DFT results

[r²SCAN] Ca₂BiNbO₆ (calcium bismuth niobium oxide) [#36]: elastic tensor component C44 = 27.7 GPa, elastic tensor component C55 = 26.9 GPa, elastic tensor component C66 = 9.6 GPa
[r²SCAN] Ca₄AsP₂ [#122]: bare conduction-electron plasma energy Ep = 1.88 eV, energy of the lowest-lying plasmon = 1.44 eV, transparency window width above the plasmon energy = 0.00 eV, αs (opaque sample) = 70 %, visible light transmission (VLT) through a 10 nm film = 87 %, spectral width of the indefinite-permittivity range = 0.00 eV